Calculated properties

| crystal | symmetry | system | functional | remark | result | expt. |
|---|---|---|---|---|---|---|
| Sr3Sb2Te2S4 | No. 166 | (0001) surface | r²SCAN+rVV10 | - | valence band maximum below the vacuum level 5.51 eV | - |
| SrBi | No. 194 | - | r²SCAN+rVV10 | - | calculated energy band gap 0.00 eV | - |
| K3PuO4(OH)2·2H2O | No. 14 | T = 300 K | r2SCAN | - | κL at 100 nm grain size 0.98 W/(m·K); lattice thermal diffusivity 0.49 mm²/s; isochoric volumetric heat capacity 2.17 MJ/(m³ K) | - |
| Mo2N (dimolybdenum nitride) | No. 194 | - | r2SCAN | elastically unstable | stiffness coefficient c11 371 GPa; stiffness coefficient c12 376 GPa; stiffness coefficient c13 205 GPa; stiffness coefficient c33 599 GPa; stiffness coefficient c44 92.5 GPa | - |
| CuGa2SeS3 | No. 1 | - | r2SCAN | - | mean Bader atomic volume of copper 13.7 Å^3; mean Bader atomic volume of gallium 13.0 Å^3; mean Bader atomic volume of selenium 29.2 Å^3; mean Bader atomic volume of sulfur 26.6 Å^3 | - |
| Cs3Li2NpBr9 | No. 164 | - | r²SCAN+rVV10 | - | size of the spin moment per neptunium atom with spin-orbit interaction included 2.81 μB | - |
| hexagonal MnNiGa | P63/mmc | - | r2SCAN | - | highest magnetic moment on any atom 3.75 μB; saturation magnetic polarisation Js 1.19 T; modulus of the electron spin polarization P(EF) 3 %; magnetic energy difference ΔE = E_other − EFM (lowest-energy other order) 77 meV per magnetic atom | - |
| Ca2Y3O2N2H | No. 139 | - | r²SCAN+rVV10 | - | ρ 4.75 g/cc; energy of cohesion 5.63 eV per atom; density of states at the Fermi level 0.274 per eV per atom | - |
| Ca2GaNbO6 | No. 12 | - | r2SCAN | - | Ca-site Vzz -2.50 ×10²¹ V/m²; ηQ(Ca) 0.44; magnitude of CQ(Ca) 2.46 MHz; highest nuclear quadrupole resonance frequency of calcium 0.518 MHz; Ga-site Vzz 0.99 ×10²¹ V/m²; ηQ(Ga) 0.92 | - |
| CeMoO4Br | No. 7 | - | r²SCAN+U shifted to the HSE06 gap | - | calculated energy difference ΔE (absorption onset minus band gap) 0.09 eV; direct absorption edge (α = 10 μm⁻¹) 5.00 eV; α_direct at λ = 589 nm 0.00 per μm; ideal solar cell efficiency η (thickness L = 0.5 μm, direct absorption) 5.5 % | - |
| VNiGa2 | P4/mmm | - | PET-OMat-S (machine-learned potential) | - | formation energy per atom -0.27 eV per atom | - |
| Ca2AuZn4Ge3 | No. 115 | - | r2SCAN | - | formation energy per atom -0.43 eV per atom | - |
| Ca2Mg5Si8O22(OH)2 | No. 12 | - | r²SCAN+D3 | of the electrons alone, at long wavelengths | RI 1.62; Δn 0.0302 | refractive index 1.616 (tremolite, single crystal, at 589 nm, single listed index), size of the birefringence 0.026 (tremolite, at 589 nm) |
| Dy3CuGeS7 | No. 173 | - | r2SCAN | - | Cu-site Vzz 9.23 ×10²¹ V/m²; ηQ(Cu) 0.00; magnitude of CQ(Cu) 49.1 MHz; highest nuclear quadrupole resonance frequency of copper 24.5 MHz; Ge-site Vzz -1.92 ×10²¹ V/m²; ηQ(Ge) 0.00 | - |
| Mo2MnB2 | Immm | - | r2SCAN | - | CIELAB lightness 79; CIELAB red-green coordinate a* 1; CIELAB b* (+ yellow, − blue) 3; metric chroma C*ab 3 | - |
| KCu7CdO2(SeO3)2Cl9 | C2/m | - | r²SCAN shifted to the HSE06 gap | - | direct absorption edge (α = 1 μm⁻¹) 3.06 eV; calculated energy difference ΔE (absorption onset minus band gap) 0.16 eV; direct absorption edge (α = 10 μm⁻¹) 3.31 eV; α_direct at λ = 589 nm 0.00 per μm; ideal solar cell efficiency η (thickness L = 0.5 μm, direct absorption) 3.8 % | - |